Computed values

DFT-LDA predicts that In₃PAs₂ [#119] has a bulk modulus B0 of 63 GPa.

r²SCAN gives NbLa₅N₆ [#12] a bulk modulus B0 of 145 GPa.

r²SCAN predicts that Pt₂CuTe₂ [#166] has a bulk modulus B0 of 117 GPa.

r²SCAN predicts that Sn₃PtBa₂ [#25] has a bulk modulus B0 of 43 GPa.